DFT results

- La4NiTe3 (space group Cmmm): r2SCAN+rVV10 real permittivity ε′ at 633 nm 3.9, dielectric loss factor ε″ at 633 nm wavelength 7.6
- TaIrZn (space group P-62m): r²SCAN real permittivity ε′ at 633 nm 11, dielectric loss factor ε″ at 633 nm wavelength 25
- ZrRu4Ga3 (space group R-3m): r²SCAN real permittivity ε′ at 633 nm 9.7, dielectric loss factor ε″ at 633 nm wavelength 17
- Y5GeSe5 (space group C2/m): r2SCAN+rVV10 real permittivity ε′ at 633 nm 5.9, dielectric loss factor ε″ at 633 nm wavelength 6.2